First-principles data

Crystal, Symmetry, System, Theory, Calculated electronic band gap [eV]
hexagonal Lu2InGa3O9, P63cm, start: r²SCAN, GW (G₀W₀@r2SCAN), 4.73